With DFT (PBEsol), we obtain for Ta2V3Cu (space group #166) a unit cell volume (hexagonal axes) of 256.8 Å³ and a number of formula units Z of 3.
With r2SCAN meta-GGA, we obtain for Sc3AlCrN5 (space group #160) a unit cell volume (hexagonal axes) of 305.4 Å³ and a number of formula units Z of 3.
Calculations on zirconium disulfide (space group #166) with rVV10 yield a unit cell volume (hexagonal axes) of 420.3 Å³ and a number of atoms in the cell of 18.
Calculations on ordered W0.6Mo0.4Si2 (space group #12) with DFT (PBEsol) yield a unit cell volume of 401.2 Å³ and a number of atoms in the cell of 30.
With r²SCAN+D3(BJ), we obtain for Mo2SSe3 (space group #156) a unit cell volume of 118.6 Å³ and a number of formula units Z of 1.
With r²SCAN+rVV10, we obtain for Bi2S3 (space group Pnma) a unit cell volume of 1017 Å³, a number of formula units Z of 8 and a volume per atom of 25.42 Å³.
Calculations on La2C2Se (space group #15) with r2SCAN meta-GGA yield a unit cell volume (20 atoms) of 438.4 Å³ and a volume per atom of 21.92 Å³.
With r²SCAN+rVV10, we obtain for Sc5OsPd4 (space group #123) a unit cell volume of 173.5 Å³ and a number of formula units Z of 1.